Simulation summary

Within PET-OMAD-S (machine-learned potential), L12 ScGa3 (Pm-3m) is found to have a cell volume (4 atoms) of 66.19 Å³.

Within r²SCAN, Cu1 Ni3 Sn4 Sr2 (P-4m2, no. 115) is found to have a cell volume of 209.9 Å³, a number of atoms in the cell of 10 and a volume per atom of 20.99 Å³.

Within r2SCAN+rVV10, Cd1 Cu2 Se2 Si1 Te2 (Fmm2, no. 42) is found to have a cell volume V (32 atoms) of 792.6 Å³ and a volume per atom of 24.77 Å³.

As2 B3 In1 Sb2 (Amm2, no. 38) was studied in TM, where its cell volume V (Z = 2) equals 298.7 Å³.